Sr2Ag3AuAl4 (P-4m2); DFT (r2SCAN); optical reflectivity R at 450 nm 63 %; optical reflectivity R at 550 nm 71 %; optical reflectivity R at 633 nm 71 %; optical reflectivity R at 650 nm 72 %
Pt3TaCa2Ge4 (#115); DFT (r2SCAN); optical reflectivity R at 450 nm 45 %; optical reflectivity R at 550 nm 51 %; optical reflectivity R at 633 nm 55 %; optical reflectivity R at 650 nm 54 %
TiPt6Zn (P4/mmm); DFT (r2SCAN); optical reflectivity R at 450 nm 68 %; optical reflectivity R at 550 nm 65 %; optical reflectivity R at 633 nm 58 %; optical reflectivity R at 650 nm 58 %
Ni3Dy2B6 (#65); DFT (r2SCAN); optical reflectivity R at 450 nm 47 %; optical reflectivity R at 550 nm 51 %; optical reflectivity R at 633 nm 58 %; optical reflectivity R at 650 nm 59 %
Cu8Pd3Ca (#156); DFT (r2SCAN); optical reflectivity R at 450 nm 57 %; optical reflectivity R at 550 nm 62 %; optical reflectivity R at 633 nm 62 %; optical reflectivity R at 650 nm 61 %
MgVNi2 (P4/mmm); DFT (r2SCAN); optical reflectivity R at 450 nm 53 %; optical reflectivity R at 550 nm 54 %; optical reflectivity R at 633 nm 52 %; optical reflectivity R at 650 nm 52 %
Au2AgPtLa4 (#166); DFT (r2SCAN); optical reflectivity R at 450 nm 40 %; optical reflectivity R at 550 nm 58 %; optical reflectivity R at 633 nm 57 %; optical reflectivity R at 650 nm 57 %
NdCoSi3 (I4mm); DFT (r2SCAN); optical reflectivity R at 450 nm 53 %; optical reflectivity R at 550 nm 55 %; optical reflectivity R at 633 nm 57 %; optical reflectivity R at 650 nm 57 %